First-principles data

Mo₂O₃(PO₄)₂ [C2/m]
functional: r²SCAN+U
formation energy: -2.1 eV/atom

Ti2Mo3Si3 [Cmcm]
functional: r²SCAN+rVV10
formation energy: -0.6 eV/atom

magnesium germanium nitride [P3m1]
functional: DFT-PBEsol
formation energy: -0.5 eV/atom

RbAu₂ [P6/mmm]
functional: r²SCAN+rVV10
formation energy: -0.2 eV/atom

Ba3PBr3 [Cmmm]
functional: DFT-r2SCAN
formation energy: -2.1 eV/atom

LiFeGe2O6 [C2/c]
functional: r²SCAN+U
formation energy: -1.9 eV/atom

SrThCu2Sn2 [P-3m1]
functional: DFT-r2SCAN
formation energy: -0.5 eV/atom

Sc2InGaO6 [R3]
functional: DFT-PBE
remark: doubtful: it includes the strain energy of another functional's geometry
formation energy: -2.6 eV/atom

RbIrPbH₆ [F-43m]
functional: DFT-r2SCAN
formation energy: -0.2 eV/atom

CsPbBiF₆ [P-1]
functional: DFT-r2SCAN
formation energy: -2.7 eV/atom

ZrFe₂Si₂ [I4/mmm]
functional: DFT-PBE
formation energy: -0.7 eV/atom

CaBiF₇ [Cmcm]
functional: DFT-r2SCAN
formation energy: -2.7 eV/atom

cesium zirconium chloride [Fm-3m]
functional: r²SCAN+rVV10
formation energy: -2.4 eV/atom
experiment: formation enthalpy -1992 kJ/mol (298 K)

ThCo2Sn [Fm-3m]
functional: DFT-r2SCAN
formation energy: -0.2 eV/atom

CsAg₅Te₃ [P4₂/mnm]
functional: r²SCAN+rVV10
formation energy: -0.3 eV/atom

W₅Mo₃ [R32]
functional: DFT-PBEsol
formation energy: 0.1 eV/atom

bismuth selenochloride [Pnma]
functional: DFT-PBEsol
formation energy: -0.7 eV/atom

MnTcI2Br4 [C2]
functional: r²SCAN+U
formation energy: -0.7 eV/atom

stannous sulfate [C2]
functional: DFT-PBE
formation energy: -1.4 eV/atom
experiment: SnSO4 (Pnma): formation enthalpy -887 kJ/mol, or -1.532 eV/atom (298.15 K)

palladium sulfite [P2₁/m]
functional: optB86b-vdW
formation energy: -0.9 eV/atom

Mg2ZnTe3 [I-4m2]
functional: DFT (LDA)
formation energy: -0.7 eV/atom

BaScGeH [P-6m2]
functional: PET-MAD-S 1.6 (machine-learned potential)
formation energy: -0.7 eV/atom

LiRh2P [Fm-3m]
functional: DFT-r2SCAN
formation energy: -0.7 eV/atom

RbSb₂Se₄ [P-1]
functional: r²SCAN+rVV10
formation energy: -0.6 eV/atom